{"compound": "Ba4AuSn", "space_group": "C2/c", "method": "r2SCAN", "Ba 5d projected DOS at the Fermi level (states/eV per Ba atom)": 0.72, "Au 5d projected DOS at the Fermi level (states/eV per Au atom)": 0.033, "Sn 5s projected DOS at the Fermi level (states/eV per Sn atom)": 0.024, "Sn 5p projected DOS at the Fermi level (states/eV per Sn atom)": 0.35}
{"compound": "Ti2TaSi2", "space_group": "P4/mbm", "method": "r2SCAN", "Ti 3d projected DOS at the Fermi level (states/eV per Ti atom)": 0.64, "Ta 5d projected DOS at the Fermi level (states/eV per Ta atom)": 0.48, "Si 3p projected DOS at the Fermi level (states/eV per Si atom)": 0.090}
{"compound": "NiIr", "space_group": "P4/mmm", "method": "r2SCAN", "Ni 3d projected DOS at the Fermi level (states/eV per Ni atom)": 0.60, "Ir 5d projected DOS at the Fermi level (states/eV per Ir atom)": 0.99}
{"compound": "Ba2Pd6PtGe", "space_group": "C2/m", "method": "r2SCAN", "Ba 5d projected DOS at the Fermi level (states/eV per Ba atom)": 0.14, "Pd 4d projected DOS at the Fermi level (states/eV per Pd atom)": 0.20, "Pt 5d projected DOS at the Fermi level (states/eV per Pt atom)": 0.35, "Ge 4s projected DOS at the Fermi level (states/eV per Ge atom)": 0.036, "Ge 4p projected DOS at the Fermi level (states/eV per Ge atom)": 0.32}
{"compound": "GdRh2Si2", "space_group": "I4/mmm", "method": "r2SCAN", "Gd 5d projected DOS at the Fermi level (states/eV per Gd atom)": 0.35, "Gd 4f projected DOS at the Fermi level (states/eV per Gd atom)": 0.020, "Rh 4d projected DOS at the Fermi level (states/eV per Rh atom)": 0.24, "Si 3p projected DOS at the Fermi level (states/eV per Si atom)": 0.13}
{"compound": "Yb7Ni4InGe12", "space_group": "P4/m", "method": "r2SCAN", "Yb 5d projected DOS at the Fermi level (states/eV per Yb atom)": 0.42, "Yb 4f projected DOS at the Fermi level (states/eV per Yb atom)": 1.50, "Ni 3d projected DOS at the Fermi level (states/eV per Ni atom)": 0.49, "In 5s projected DOS at the Fermi level (states/eV per In atom)": 0.032, "In 5p projected DOS at the Fermi level (states/eV per In atom)": 0.21, "Ge 4s projected DOS at the Fermi level (states/eV per Ge atom)": 0.040}
{"compound": "Nb4BBi2", "space_group": "I4/m", "method": "r2SCAN", "Nb 4d projected DOS at the Fermi level (states/eV per Nb atom)": 0.41, "B 2p projected DOS at the Fermi level (states/eV per B atom)": 0.044, "Bi 6s projected DOS at the Fermi level (states/eV per Bi atom)": 0.021, "Bi 6p projected DOS at the Fermi level (states/eV per Bi atom)": 0.16}
{"compound": "MnCo2", "space_group": "Cmcm", "method": "r2SCAN", "Mn 3d projected DOS at the Fermi level (states/eV per Mn atom)": 0.25, "Co 3d projected DOS at the Fermi level (states/eV per Co atom)": 0.42}
{"compound": "Y2Pd3AuSi4", "space_group": "P-4m2", "method": "r2SCAN", "Y 4d projected DOS at the Fermi level (states/eV per Y atom)": 0.55, "Pd 4d projected DOS at the Fermi level (states/eV per Pd atom)": 0.17, "Au 5d projected DOS at the Fermi level (states/eV per Au atom)": 0.13, "Si 3p projected DOS at the Fermi level (states/eV per Si atom)": 0.30}
{"compound": "Sc8P3NSe4", "space_group": "R-3m", "method": "r2SCAN", "Sc 3d projected DOS at the Fermi level (states/eV per Sc atom)": 0.67, "P 3p projected DOS at the Fermi level (states/eV per P atom)": 0.059, "N 2p projected DOS at the Fermi level (states/eV per N atom)": 0.044, "Se 4p projected DOS at the Fermi level (states/eV per Se atom)": 0.073}
{"compound": "ZrPd2Au", "space_group": "I4/mmm", "method": "r2SCAN", "Zr 4d projected DOS at the Fermi level (states/eV per Zr atom)": 0.64, "Pd 4d projected DOS at the Fermi level (states/eV per Pd atom)": 0.082, "Au 5d projected DOS at the Fermi level (states/eV per Au atom)": 0.067}
{"compound": "Nb12NiGa3", "space_group": "Pmmm", "method": "r2SCAN", "Nb 4d projected DOS at the Fermi level (states/eV per Nb atom)": 1.24, "Ni 3d projected DOS at the Fermi level (states/eV per Ni atom)": 0.82, "Ga 4s projected DOS at the Fermi level (states/eV per Ga atom)": 0.039, "Ga 4p projected DOS at the Fermi level (states/eV per Ga atom)": 0.32}
{"compound": "CuPd3O6", "space_group": "Cmmm", "method": "r2SCAN+U", "Cu 3d projected DOS at the Fermi level (states/eV per Cu atom)": 0.013, "Pd 4d projected DOS at the Fermi level (states/eV per Pd atom)": 0.062, "O 2p projected DOS at the Fermi level (states/eV per O atom)": 0.018}
{"compound": "IrPd2Al8", "space_group": "C2/m", "method": "r2SCAN", "Ir 5d projected DOS at the Fermi level (states/eV per Ir atom)": 0.18, "Pd 4d projected DOS at the Fermi level (states/eV per Pd atom)": 0.10, "Al 3p projected DOS at the Fermi level (states/eV per Al atom)": 0.19}
{"compound": "Sr2Pd3In", "space_group": "R-3m", "method": "r2SCAN", "Sr 4d projected DOS at the Fermi level (states/eV per Sr atom)": 0.29, "Pd 4d projected DOS at the Fermi level (states/eV per Pd atom)": 0.19, "In 5s projected DOS at the Fermi level (states/eV per In atom)": 0.041, "In 5p projected DOS at the Fermi level (states/eV per In atom)": 0.85}
{"compound": "Ti2V2Ru", "space_group": "I4/mmm", "method": "r2SCAN", "Ti 3d projected DOS at the Fermi level (states/eV per Ti atom)": 0.49, "V 3d projected DOS at the Fermi level (states/eV per V atom)": 0.74, "Ru 4d projected DOS at the Fermi level (states/eV per Ru atom)": 0.17}